Q: What does the study of a defect (r2SCAN, along one configuration coordinate) give for a silicon dopant on a phosphorus site (Si_P) in Ga2Al8As5P5 [P1]?
A: The RT width of the acceptor PL band is 0.18 eV.

Q: What does r²SCAN give for Cs2CuSbO4 [P21/m]?
A: The E_f is -1.43 eV atom⁻¹.

Q: What does r²SCAN give for Sc2Rh4InGa [P4/mmm]?
A: The a-axis plasma energy is 3.0 eV and the ħω_p,c is 3.0 eV.

Task: estimate the r2SCAN+rVV10 result for Cd2ZnTe2Se [Cmc21] (at 300 K).
Answer: phonon thermal conductivity 3.5 W/m·K, lattice thermal conductivity without isotope scattering 3.5 W/m·K, κ_lat (grain size 100 nm) 1.7 W/m·K, lattice thermal diffusivity (D_lat) 2.6 mm²/s, constant-volume heat capacity 1.33 MJ/(m³ K) and anharmonic phonon linewidth as a percentage of phonon frequency (weighted by heat capacity) 2.1

Task: estimate the r2SCAN+rVV10 result for Tl2AgHg2Br8 [C2/m].
Answer: ħω_p (intraband, unscreened) 1.31 eV, minimum unscreened ħω_p over polarizations 0.06 eV, lowest plasmon energy ħω_pl 0.93 eV, threshold photon energy ħω_ib for interband absorption 1.21 eV, width of the transparency window above the plasmon 0.28 eV and percentage of solar radiation absorbed by an opaque slab 81 %

Q: What does r2SCAN+rVV10 with HSE06 band edges give for HfZrO4(001) [P21] [ferroelectric hafnia (100)] grown on MgTe(10-10) [P63mc]?
A: The valence band offset ΔEv (positive if lower in MgTe) is -3.04 eV and the conduction band offset ΔEc (positive if lower in MgTe) is -0.434 eV.

Q: What does r²SCAN give for Ca3Ce2ZrN6 [C2/m]?
A: The electron DOS effective mass is 9.0 m0, the effective density of states for electrons at T = 300 K is 6.7e+20 cm^-3, the spacing of the two lowest CBs is 0.00 eV, the hole effective mass mp* is 1.4 m0, the hole DOS effective mass is 3.5 m0 and the effective density of states for holes at T = 300 K is 1.7e+20 cm^-3.

Q: What does r2SCAN+U give for Li2SrHfF8 [I-4] (no spin)?
A: The atomic volume is 12.1 Å^3/atom.

Q: What does r2SCAN+rVV10 give for the (10-1) surface of CsRbSc2O4 [Pc] (another cut)?
A: The surface energy is 0.93 J/m^2.

Task: estimate the r²SCAN result for the (20-1) surface plane of Gd2AlGe2 [C2/c] (outermost layer Gd, subsurface Ge).
Answer: vacuum work function 3.53 eV

Task: estimate the r²SCAN result for Tl2ZnB2O5 [P1].
Answer: ρ 5.92 g/cc and cohesive energy 5.09 eV atom⁻¹

Task: estimate the r²SCAN result for MgIr5Zn6 [Immm].
Answer: atomic volume 13.8 Å^3/atom